Simulation summary

Task: estimate the PBE+D3 result for rock-salt CaSe [Fm-3m, #225].
Answer: computed band gap 2.1 eV
Experiment gives CaSe (Fm-3m) a band gap of 3.85 eV (NaCl type, single crystal, 2 K, indirect, X conduction band to Gamma valence band).

Q: What does DD-r²SCANH with spin-orbit coupling give for AgAsNa2 [Cmcm, #63]?
A: The computed band gap is 1.4 eV.

Task: estimate the DFT-HSE06 result for the (11-20) surface of SnSi3 [P3m1] (12.2 Å film, hydrogen-capped).
Answer: computed band gap 1.4 eV

Q: What does r²SCAN+rVV10 give for AlTe2Tl [P21/c, #14]?
A: The computed band gap is 1.6 eV.